compound; symmetry; method; remark; result
MnPdPt; Pnma; DFT (r2SCAN); -; net moment 0.00 μB/formula unit
K2CoN; I4/mcm; DFT (r2SCAN); -; net moment 0.00 μB per formula unit
MoAu8; No. 139; DFT (r2SCAN); another spin order may be lower; net magnetic moment 3.69 μB per formula unit
Ba2MnIn2O6; No. 166; hybrid DFT (HSE06); another spin order may be lower; magnetic moment 3.00 μB/formula unit
Nb2FeC; No. 194; DFT (r2SCAN); -; net magnetic moment 2.11 μB/formula unit
LaTh2Mn3C6; No. 38; DFT-PBEsol; the magnetic order is undecided; net magnetic moment 0.00 μB per formula unit
Hg4Cd6SnSe12; No. 111; r2SCAN+rVV10; -; net moment 0.00 μB per formula unit
K4CuIn5Se10; No. 5; r2SCAN+rVV10; -; total magnetic moment per formula unit 0.00 μB
FeCo4; No. 87; DFT (r2SCAN); -; total spin moment per formula unit 10.54 μB
La6As5Te; No. 12; r2SCAN+rVV10; -; net magnetic moment per formula unit 0.00 μB
KPb7Mo8O32; No. 81; DFT (r2SCAN); -; total magnetic moment per formula unit 0.00 μB
Be4P2Te; No. 119; hybrid DFT (HSE06); -; total magnetic moment per formula unit 0.00 μB
ZrTa8S; P4/nmm; DFT (r2SCAN); -; net moment per formula unit 0.00 μB
Ho2Au2In; No. 127; DFT (r2SCAN); 4f moments left out; net magnetic moment 0.00 μB per formula unit
Ta4Ir5Al; No. 10; DFT (r2SCAN); -; net moment per formula unit 0.00 μB
FeSn2TaO8; No. 71; DFT-PBEsol; not the ground state; magnetic moment 5.00 μB per formula unit